* Ti₂ZrHfO₈ in C222, No. 21: r2SCAN+rVV10 (remark: doubtful: it includes the strain energy of another functional's geometry) enthalpy of mixing ΔH_mix from the C222 end members HfTi₃O₈ and HfZr₃O₈ 18.03 meV per atom